Compound  Space group  Case  Theory  Remark  Result
orthorhombic Nb5B6  Cmmm, no. 65  dilute Al solute  r²SCAN  -  heat of solution of aluminum on the boron sublattice 2.02 eV; heat of solution of aluminum on the boron sublattice at the solubility limit 2.35 eV; ΔV per Al-for-B substitution 10.0 Å³
C3H12BN  P21/c  -  r²SCAN+rVV10  -  stiffness coefficient c11 18.5 GPa; stiffness coefficient c12 4.0 GPa; stiffness coefficient c13 4.9 GPa; stiffness coefficient c22 18.6 GPa; stiffness coefficient c23 7.2 GPa; stiffness coefficient c33 15.6 GPa
tetragonal LiZn2InS4  I-42m, no. 121  -  HSE06+D3  -  calculated minimum direct energy gap 3.37 eV; mass density 3.90 g/cm³; E_compound − E_competing phases 6 meV atom⁻¹
orthorhombic ScPt4  Imma, no. 74  -  r²SCAN  -  Vzz(Sc) 1.39 ×10²¹ V/m²; scandium electric field gradient (EFG) asymmetry parameter 0.40; size of the Sc NMR quadrupolar coupling CQ 7.40 MHz; Sc NQR frequency ν_NQR (highest line) 1.56 MHz
LaNiAuGa2  P4/nmm  -  r²SCAN  -  Vzz(La) 4.19 ×10²¹ V/m²; lanthanum electric field gradient (EFG) asymmetry parameter 0.00; size of the La NMR quadrupolar coupling CQ 20.9 MHz; La NQR frequency ν_NQR (highest line) 4.47 MHz; Vzz(Ni) -1.30 ×10²¹ V/m²; nickel electric field gradient (EFG) asymmetry parameter 0.00
monoclinic Ca4Bi2O9  P2_1/c, no. 14  -  HSE06  -  calculated minimum direct energy gap 2.52 eV; calculated band-gap energy (incl. SOC) 2.51 eV; calculated Eg^dir (with SOC) 2.55 eV
orthorhombic Fe2AlO2(BO3)  Pbam, no. 55  -  r²SCAN+U  -  size of the B NMR quadrupolar coupling CQ 2.55 MHz; B NQR frequency ν_NQR (highest line) 1.27 MHz
Ba2PtAgN  P4/mmm  -  r²SCAN+rVV10  -  Ba 5d projected DOS at the Fermi level (states/eV per Ba atom) 0.42; Pt 5d projected DOS at the Fermi level (states/eV per Pt atom) 0.25; Ag 4d projected DOS at the Fermi level (states/eV per Ag atom) 0.016; N 2p projected DOS at the Fermi level (states/eV per N atom) 0.21
monoclinic CsSnFBr2  P2_1/m, no. 11  (010) surface, t_film = 6.6 Å  HISS+SOC  doubtful: the cells may differ in a second way, such as a distortion that only some of them made, so their differences needn't come from the stated change  VBM depth below vacuum 6.7 eV
monoclinic Pt2Zn  C2/m, no. 12  -  r²SCAN  -  ρλ along the worst axis 14.6 ×10⁻¹⁶ Ω m²
trigonal Mg2CdO3  P-3m1, no. 164  holes  r²SCAN with spin–orbit coupling  -  peak thermoelectric power factor per relaxation time at 300 K 62 ×10¹⁰ W/(m K² s); peak thermoelectric power factor per relaxation time at 600 K 96 ×10¹⁰ W/(m K² s); peak thermoelectric power factor per relaxation time at 900 K 110 ×10¹⁰ W/(m K² s)
triclinic Sr3LaTi2O8  P1, no. 1  -  HSE06  -  magnitude of the largest Ti magnetic moment within atomic spheres 0.59 μ_B
monoclinic C5H7N5O2S  P2_1/c, no. 14  -  r²SCAN with spin–orbit coupling  -  hole-band spin splitting 0.00 meV; spin-splitting coefficient αVB 0.00 eV Å; magnitude of the conduction-band spin splitting 0.00 meV; k-linear conduction-band spin-splitting coefficient 0.00 eV Å
cubic HfNbAl4  F-43m, no. 216  -  PET-MAD-S 1.6 (machine-learned potential)  without LO-TO splitting  highest-frequency Γ mode without LO–TO splitting 539 cm-1
hexagonal BaPd2Al9  P6/mmm, no. 191  -  r²SCAN  -  Vzz(Pd) -3.62 ×10²¹ V/m²; palladium electric field gradient (EFG) asymmetry parameter 0.00; size of the Pd NMR quadrupolar coupling CQ 57.8 MHz; Pd NQR frequency ν_NQR (highest line) 17.4 MHz
BaFeRuP2  I-4m2  -  r²SCAN  -  DOS at the Fermi level 0.21 per eV per atom
Mg8IrPt2  C2/m  -  r²SCAN  -  Ir 5d projected DOS at the Fermi level (states/eV per Ir atom) 0.40; Pt 5d projected DOS at the Fermi level (states/eV per Pt atom) 0.13
tetragonal CrMnRh6  P4/mmm, no. 123  -  r²SCAN  -  calculated E_gap 0.0 eV
tetragonal NaAgAl2S4  I-4, no. 82  -2% (001) biaxial strain  N12  -  E(ε) − E(0) 2.837 meV atom⁻¹; mean in-plane stress (negative in compression) -1.009 GPa
YNi6Ge4  P-6m2  -  r²SCAN  -  Vzz(Y) -3.91 ×10²¹ V/m²; yttrium electric field gradient (EFG) asymmetry parameter 0.00
rhombohedral Au6Zn7  R-3m, no. 166  -  r²SCAN  -  unscreened Drude plasma energy 5.81 eV; minimum unscreened ħω_p over polarizations 5.35 eV; −ε1/ε2 at 633 nm 0.67; absorptance averaged over the solar spectrum in the opaque limit 28 %; VLT (10 nm film) 15 %; spectral width of the indefinite-permittivity range 0.00 eV
LaO glass (atomic ratio La:O = 40:60)  -  iridium incorporated on the lanthanum site (IrLa), site-averaged  HSE06  this method failed its lab check; a learned potential made the glass  (2-/-) charge transition level above the VBM 3.27 eV; (2-/-) charge transition level below the CBM 1.54 eV; (0/2+) charge transition level above the VBM 1.96 eV; (0/2+) charge transition level below the CBM 2.85 eV
Li3TiF8  Cmcm  -  r²SCAN  -  spin splitting between the valence band edges 0.05 eV; opposite-spin CBM relative to the overall CBM 3.22 eV
hexagonal Nb2V3Al  P6_3/mmc, no. 194  titanium incorporated on the niobium sublattice (Ti_{Nb}), on 1 of 12 sublattice sites  EV93  -  DOS within ~0.4 eV of EF 1.128 states/eV per atom